Computed values

[r²SCAN + SOC] BaY2PdO5 (P4/mbm), free carriers (electrons): (PF/τ)_max (300 K) = 17 ×10¹⁰ W/(m K² s), (PF/τ)_max (600 K) = 21 ×10¹⁰ W/(m K² s), (PF/τ)_max (900 K) = 19 ×10¹⁰ W/(m K² s)
[r²SCAN + SOC] Bi4V2O11 (Cm), holes: (PF/τ)_max (300 K) = 6.4 ×10¹⁰ W/(m K² s), (PF/τ)_max (600 K) = 12 ×10¹⁰ W/(m K² s), (PF/τ)_max (900 K) = 13 ×10¹⁰ W/(m K² s)